Computed values

| Formula | Space group | Case | Theory | Remark | Result |
|---|---|---|---|---|---|
| RaCoP2O7 | P-1, #2 | - | r²SCAN+U | - | net magnetic moment 0.00 μB/atom |
| Sr4CoTiO8 | Cmmm, #65 | - | r²SCAN+U shifted to the HSE06 gap | - | calculated onset above band gap 0.14 eV; onset of direct absorption at 10 per μm 2.95 eV; direct absorption at 589 nm 0.00 per μm; efficiency of an ideal solar cell 0.5 μm thick by direct absorption 6.6 % |
| antifluorite lithium telluride | Fm-3m, #225 | conduction electrons | HSE06+SOC | - | Seebeck coefficient at 300 K (doping 1e+18 per cm³) -457 μV/K; Seebeck coefficient at 300 K (doping 1e+19 per cm³) -263 μV/K; Seebeck coefficient at 300 K (doping 1e+20 per cm³) -98 μV/K; Seebeck coefficient at 300 K (doping 1e+21 per cm³) -24 μV/K |
| Ti6MoBi2 | P-62m, #189 | - | r2SCAN meta-GGA | - | states at Fermi level with spin-orbit coupling 0.76 per eV per atom |
| LaSb2O6 | P-31m, #162 | - | r2SCAN meta-GGA | - | states at Fermi level with spin-orbit coupling 0.25 per eV per atom |
| Sr5Ge2Te2 | Cmce | - | r²SCAN+rVV10 | - | electron mass (along c) 0.60 m_e; electron mass (along b) 0.66 m_e; electron mass (along a) 1.2 m_e |
| ZrNbW14 | Cmmm | - | r2SCAN meta-GGA | - | states at the Fermi level per eV per atom of its element (Zr 4d) 0.23; states at the Fermi level per eV per atom of its element (Nb 4d) 0.27; states at the Fermi level per eV per atom of its element (W 5d) 0.29 |
| Li3SbS4 (lithium thioantimonate) | I4/mmm, #139 | - | DFT (PBEsol) | - | volume 17.2 Å³/atom |
| glassy Te-Ge-S (40 at.% Ge and 7 at.% S, balance Te) | - | - | r²SCAN+rVV10 | a learned potential made the glass | harmonic heat capacity (100 K) 0.192 J/(g K); harmonic heat capacity (150 K) 0.220 J/(g K); harmonic heat capacity (200 K) 0.232 J/(g K); harmonic heat capacity (250 K) 0.239 J/(g K); harmonic heat capacity (300 K) 0.243 J/(g K); harmonic heat capacity (400 K) 0.247 J/(g K) |
| InGa3AlAs2Sb3 | Cm, #8 | - | r2SCAN meta-GGA | - | density 5.243 g/cm³; mean distance to the nearest neighbour 2.563 Å; lattice constant a 14.09 Å; lattice constant b 4.265 Å; lattice constant c 10.47 Å; β of the conventional cell 119.4 ° |
| Sc2Fe3Co | R-3m, #166 | - | r2SCAN meta-GGA | metallic, and in good metals electrons carry most of the heat | bulk over shear modulus 1.68; longitudinal sound speed 6.15 km/s; transverse sound speed 3.54 km/s; mean sound speed 3.93 km/s; Debye temperature 480 K; minimum lattice thermal conductivity 1.2 W/(m K) |
| Ag4PaF10 | I4/m | - | r2SCAN meta-GGA | - | states at Fermi level with spin-orbit coupling 0.74 per eV per atom |
| MgCd2S3 | Imm2, #44 | conduction electrons | r²SCAN+SOC | - | Seebeck coefficient at 900 K (doping 1e+18 per cm³) -443 μV/K; Seebeck coefficient at 900 K (doping 1e+19 per cm³) -250 μV/K; Seebeck coefficient at 900 K (doping 1e+20 per cm³) -95 μV/K |
| Tm6IO12 | R-3, #148 | - | r2SCAN meta-GGA | - | energy above hull 0.0 meV/atom; density 8.90 g/cm³; formation energy with spin-orbit coupling -3.256 eV/atom |
| MnS5F | P1 | - | r²SCAN+rVV10 | - | log moment slope with log volume 0.17; hydrostatic bulk modulus 24.6 GPa |
| Ti4Zn3In | P4/mmm, #123 | - | r2SCAN meta-GGA | - | shear modulus 69.6 GPa; Young's modulus 173 GPa; Poisson ratio 0.24; density 6.38 g/cm³; hydrostatic bulk modulus 111 GPa; universal anisotropy index 0.80 |